Calculated properties

| crystal | space group | functional | result |
|---|---|---|---|
| Na2PdNiH6 | No. 164 | DFT-PBEsol | unit-cell volume 105.0 Å³; number of formula units Z 1 |
| CaPbBi2As2O12 | C2 | DFT-PBEsol | unit-cell volume 496.4 Å³; number of atoms in the cell 36 |